According to PBEsol, LaY4 in I4/m, No. 87 has a basal-plane resistivity scaling figure of merit (ρ_0λ) of 17.42 10⁻¹⁶ Ω m², an out-of-plane (c-axis) ρλ product of 10.60 10⁻¹⁶ Ω m², a Poisson's ratio from the Hill-averaged bulk and shear moduli of 0.260, a longitudinal acoustic velocity (polycrystalline average) of 3.645 km s⁻¹, a transverse acoustic velocity v_T in polycrystalline form of 2.075 km s⁻¹ and a Debye temperature (elastic) of 216.9 K.